| Compound | Symmetry | Functional | Remark | Total spin moment [μB/formula unit] |
|---|---|---|---|---|
| CuIn2NaO4 | P-3m1 | r²SCAN | - | 0.00 |
| Sc2Cr4Ge5 | Ibam | r²SCAN | - | 0.00 |
| AlAs4CuSn2 | I-42m | r²SCAN | - | 0.00 |
| NiO8Sr4Ta | P4/nmm | r²SCAN+U | the magnetic order is undecided | 0.00 |
| AlCo2GeTa2 | P-4m2 | r²SCAN | the magnetic order is undecided | 0.65 |
| F18Nb8Pb9S16 | P-3 | r²SCAN | the magnetic order is undecided | 6.45 |
| Co4P12Y | Im-3 | GGA-PBE | - | 0.00 |
| Mg3MnGe2O8 | P21/c | r²SCAN | another spin order may be lower | 4.98 |